Calculated properties

Crystal, Theory, Remark, Work of separation [J m⁻²]
ZrN(100)/Gd3NbO7(010) interface, r²SCAN+rVV10, this method failed a lab check: work of separation, 0.98